Calculated properties

1. LaBi4Ni2O4 (I4/mmm): r2SCAN+rVV10 ρ 9.18 g/cc, E_compound − E_competing phases 132 meV atom⁻¹, cohesive energy Ec 4.51 eV atom⁻¹, D(EF) 0.40 per eV per atom